Simulation summary

| Crystal | Space group | Case | Theory | Remark | Result |
|---|---|---|---|---|---|
| hexagonal close-packed Ag | - | under biaxial strain of +1% in the (0001) plane | r2SCAN meta-GGA | doubtful | strain energy 1.683 meV atom⁻¹ |
| tetragonal RuNb | - | - | DFT (PBEsol) | - | ΔHf -0.18 eV atom⁻¹ |
| NbSiSe4Br4 | P-1 | - | r²SCAN+D4 | - | V/N 31.0 Å³ per atom |
| Au2Sc | I4/mmm | - | CHGNet 0.3.0 (machine-learned potential) | - | bulk elastic modulus 91 GPa |
| Pt4Mg2Si | P4/mmm | - | r2SCAN meta-GGA | - | ρ(300 K) for 8 nm × 8 nm wire from r2SCAN 16.1 micro-ohm cm |
| Ag3LaB2 | P6/mmm | - | r2SCAN meta-GGA | - | ΔHf 0.43 eV atom⁻¹ |
| Mo2TaNb | Cmmm | - | DFT (PBEsol) | without LO-TO splitting | highest-frequency Γ mode without LO–TO splitting 241 cm⁻¹ |
| PdNiCs2F6 | R-3m | - | r²SCAN+U | - | magnetic moment per atom 0.20 Bohr magnetons per atom |